Calculated properties

Calculations on Fe2CoNi in Pmmm with LAK yield a net moment per formula unit of 8.02 μB.

With r²SCAN, we obtain for MgPd₂Si in Fm3̄m a magnetic moment per formula unit of 0.00 μB.

Calculations on SiCH2Br2 in C2221 with r2SCAN+rVV10 yield a total magnetic moment of 0.00 μB per formula unit.

With r2SCAN+rVV10, we obtain for AuWSe₃ in P2₁/m a magnetic moment of 0.00 μB per formula unit.

With r²SCAN, we obtain for La₃Os in Pnma a magnetic moment of 0.00 μB/formula unit.

With PBE+U, we obtain for Li₆FeO₄ in P1 (remark: another spin order may be lower) a total magnetic moment per formula unit of 4.00 μB.

Calculations on FePt₂Hg in P4/mmm with HSE (remark: other calculations of this phase find no net moment) yield a total spin moment of 4.16 μB/formula unit.

Calculations on SrCu₆HgIn₆O₁₄ in R3̄ with GGA-PBEsol yield a magnetic moment of 0.00 μB/formula unit.

With r²SCAN, we obtain for Nb2Ni3Ge in P63/mmc a total spin moment of 3.11 μB per formula unit.

Calculations on CuBe₃AlSe₅ in P1 with r2SCANh yield a total magnetic moment per formula unit of 0.00 μB.

With r2SCAN+rVV10, we obtain for SbIF₈ in P1̄ a total spin moment per formula unit of 0.00 μB.

With r²SCAN, we obtain for Ir₆Sn₅B₂ in P6̄2m a M_tot per f.u. of 0.00 μB.